Q: What does revPBE give for post-perovskite PtCaO<sub>3</sub>?
A: The enthalpy of formation is -1.42 eV/atom.

Q: What does r2SCAN+D3(BJ) give for BiCs<sub>2</sub>SbO<sub>4</sub> in C2 (remark: doubtful: it includes the strain energy of another functional's geometry)?
A: The enthalpy of formation is -1.57 eV/atom.